r2SCAN meta-GGA gives tetragonal In₂MoO₆ (space group P4₂/mnm) a unit-cell volume of 221.4 Å³ and a number of atoms in the cell of 18. r2SCAN+rVV10 predicts that monoclinic CsCaVS₄ (space group P2₁/m) has a unit-cell volume of 384.2 Å³ and a number of formula units Z of 2.